Simulation summary

Compound, Space group, System, Method, Remark, Result
F6 K2 Na1 Pb1, P2_1/c, -, DFT-r2SCAN, -, energy above hull (E_hull) 56 meV/atom; E_coh per atom 3.79 eV per atom; mass per unit volume 4.18 g cm⁻³; heat of formation with spin-orbit effects included -2.667 eV per atom
Ga5 Ge2, P4/mmm, -, DFT-r2SCAN, -, volume per atom 19 A^3/atom
Ir(001)/baddeleyite-type ZrO2(111) interface, -, -, r2SCAN+rVV10, this method failed a lab check: a work of adhesion's change between two substrates, "interfacial work of separation 1.63 J/m2; effective work of adhesion min(W_sep, 2γ_metal) 1.63 J/m2; contact angle 123 deg"
Co2 Cu3 Ni1 Sn2, Pm, -1% [001] uniaxial strain, PBEsol+DMFT, -, largest lasting magnetic moment of any d shell in the paramagnetic regime 0.596 μB; largest instantaneous d-electron local moment 1.486 μB; quasi-particle mass in units of the bare band mass 1.726
phosphorene monolayer/Ta(110) interface, -, -, r2SCAN+rVV10, the sheet didn't stay whole, unrelaxed interfacial cleavage energy 5.313 J/m2; interface distance d 1.752 Å; work function Φ of the contact 4.995 eV; shift of the vacuum level caused by the 2D overlayer -1.154 eV
O7 Sr2 Ta2, Cmcm, -, DFT-r2SCAN, -, ΔE(VB1–VB2) 0.04 eV
SiO2, P21/c, "-2.4% biaxial strain in the (001) plane, other dimensions held", Vashishta (force field), -, mean in-plane normal stress in the tension-positive convention -1.495 GPa
Be1 Cd1 Te3 Zn1, Cc, -, DFT-HSE06, -, computed smallest direct gap 2.502 eV